Computed values

Formula; Space group; Theory; Result
orthorhombic LaOs2B2; #70; r²SCAN; "interband ε2 (3 eV) 12; interband ε2 (5 eV) 9.6"
Ba3Au4; Immm; r²SCAN; "interband ε2 (3 eV) 5.7; interband ε2 (5 eV) 4.9"
orthorhombic ZrTaC; #59; r²SCAN; "interband ε2 (0.5 eV) 47; interband ε2 (0.75 eV) 29; interband ε2 (1 eV) 22; interband ε2 (1.25 eV) 20; interband ε2 (1.5 eV) 23; interband ε2 (2 eV) 23"
orthorhombic CaZnAl2; #63; r²SCAN; "interband ε2 (3 eV) 17; interband ε2 (5 eV) 4.0"